Computed values

## Ga2 Sn1 Zr5 in I4/mcm, tin-119 Mössbauer spectra
r2SCAN results
Sn IS vs. CaSnO3 or SnO2: 1.60 mm/s
Mössbauer quadrupole splitting of tin: -0.26 mm/s
Vzz(Sn): 3.12 ×10²¹ V/m²
asymmetry parameter of the electric field gradient at Sn: 0.00

## Na2 O8 P2 Sn1 in P-3, tin-119 Mössbauer spectra
r2SCAN results
Sn IS vs. CaSnO3 or SnO2: -0.17 mm/s
Mössbauer quadrupole splitting of tin: 0.15 mm/s
Vzz(Sn): -1.77 ×10²¹ V/m²
asymmetry parameter of the electric field gradient at Sn: 0.00

## Au1 Rh1 Sn4 in P4/mmm, tin-119 Mössbauer spectra
r2SCAN results
Sn IS vs. CaSnO3 or SnO2: 2.19 mm/s
Mössbauer quadrupole splitting of tin: 0.94 mm/s
Vzz(Sn): -9.93 ×10²¹ V/m²
asymmetry parameter of the electric field gradient at Sn: 0.95

## FeSn4 in P4/mmm, 119Sn Mössbauer spectrum
r2SCAN results
Sn IS vs. CaSnO3 or SnO2: 2.21 mm/s
Mössbauer quadrupole splitting of tin: 0.55 mm/s
Vzz(Sn): -6.42 ×10²¹ V/m²
asymmetry parameter of the electric field gradient at Sn: 0.45

## Ba1 Pt4 Sn12 in Im-3, tin-119 Mössbauer spectra
r2SCAN results
Sn IS vs. CaSnO3 or SnO2: 2.17 mm/s
Mössbauer quadrupole splitting of tin: -0.93 mm/s
Vzz(Sn): 10.6 ×10²¹ V/m²
asymmetry parameter of the electric field gradient at Sn: 0.62

## Ge3 Pt4 Sn1 Sr2 in P-4m2, tin-119 Mössbauer spectra
r2SCAN results
Sn IS vs. CaSnO3 or SnO2: 1.72 mm/s
Mössbauer quadrupole splitting of tin: 1.14 mm/s
Vzz(Sn): -13.8 ×10²¹ V/m²
asymmetry parameter of the electric field gradient at Sn: 0.00

## Fe3 Ge1 Sn2 in P6/mmm, tin-119 Mössbauer spectra
r2SCAN results
Sn IS vs. CaSnO3 or SnO2: 1.79 mm/s
Mössbauer quadrupole splitting of tin: 1.62 mm/s
Vzz(Sn): -19.5 ×10²¹ V/m²
asymmetry parameter of the electric field gradient at Sn: 0.00

## Ce1 Cu5 Sn1 in Pnma, tin-119 Mössbauer spectra
r2SCAN results
Sn IS vs. CaSnO3 or SnO2: 1.57 mm/s
Mössbauer quadrupole splitting of tin: 0.66 mm/s
Vzz(Sn): -7.98 ×10²¹ V/m²
asymmetry parameter of the electric field gradient at Sn: 0.08

## LaMg2Au2Sn2 in R-3m, 119Sn Mössbauer spectrum
r2SCAN results
Sn IS vs. CaSnO3 or SnO2: 1.89 mm/s
Mössbauer quadrupole splitting of tin: -0.03 mm/s

## Ag5Zn2Sn in Immm, 119Sn Mössbauer spectrum
r2SCAN results
Sn IS vs. CaSnO3 or SnO2: 2.55 mm/s
Mössbauer quadrupole splitting of tin: -0.20 mm/s
Vzz(Sn): 2.37 ×10²¹ V/m²
asymmetry parameter of the electric field gradient at Sn: 0.14

## Na1 Sb2 Sn2 in R-3m, tin-119 Mössbauer spectra
r²SCAN+rVV10 results
Sn IS vs. CaSnO3 or SnO2: 2.41 mm/s
Mössbauer quadrupole splitting of tin: 0.09 mm/s
Vzz(Sn): -1.09 ×10²¹ V/m²
asymmetry parameter of the electric field gradient at Sn: 0.00

## K2 Rb1 Sb3 Sn1 in Cm, tin-119 Mössbauer spectra
r²SCAN+rVV10 results
Sn IS vs. CaSnO3 or SnO2: 2.38 mm/s
Mössbauer quadrupole splitting of tin: 1.35 mm/s
Vzz(Sn): -15.9 ×10²¹ V/m²
asymmetry parameter of the electric field gradient at Sn: 0.40

## Au4 Cu4 Sn1 in I4/m, tin-119 Mössbauer spectra
r2SCAN results
Sn IS vs. CaSnO3 or SnO2: 2.33 mm/s
Mössbauer quadrupole splitting of tin: 0.12 mm/s
Vzz(Sn): -1.45 ×10²¹ V/m²
asymmetry parameter of the electric field gradient at Sn: 0.00

## La14YSn in P4/mmm, 119Sn Mössbauer spectrum
r2SCAN results
Sn IS vs. CaSnO3 or SnO2: 1.80 mm/s
Mössbauer quadrupole splitting of tin: 0.07 mm/s
Vzz(Sn): -0.90 ×10²¹ V/m²
asymmetry parameter of the electric field gradient at Sn: 0.00

## O4 Pt1 Sn1 in C2/m, tin-119 Mössbauer spectra
r²SCAN+rVV10 results
Sn IS vs. CaSnO3 or SnO2: 0.57 mm/s
Mössbauer quadrupole splitting of tin: -1.37 mm/s
Vzz(Sn): 16.4 ×10²¹ V/m²
asymmetry parameter of the electric field gradient at Sn: 0.17

## Nb3 Sn1 V8 in P3m1, tin-119 Mössbauer spectra
r2SCAN results
Sn IS vs. CaSnO3 or SnO2: 1.24 mm/s
Mössbauer quadrupole splitting of tin: -0.09 mm/s
Vzz(Sn): 1.12 ×10²¹ V/m²
asymmetry parameter of the electric field gradient at Sn: 0.00